When Pb3Po2At2 (space group C2/m) is calculated with r2SCAN+rVV10, the unit cell volume (14 atoms) is 564.9 Å³.